Calculated properties

[r²SCAN+rVV10] potassium uranium bromide KUBr6 (Cc, #9): avg. Bader charge (K) = 0.87 e, avg. Bader charge (U) = 2.26 e, avg. Bader charge (Br) = -0.52 e
[r²SCAN] MgFe5 (F-43m): avg. Bader charge (Mg) = 1.59 e, avg. Bader charge (Fe) = -0.32 e
[r²SCAN] intermetallic Sr4LaIn5 (P4/mmm, #123): avg. Bader charge (Sr) = 1.28 e, avg. Bader charge (La) = 1.20 e, avg. Bader charge (In) = -1.26 e
[r²SCAN] calcium rhodium arsenide CaRhAs2 (I4/mmm, #139): avg. Bader charge (Ca) = 1.40 e, avg. Bader charge (Rh) = -0.32 e, avg. Bader charge (As) = -0.54 e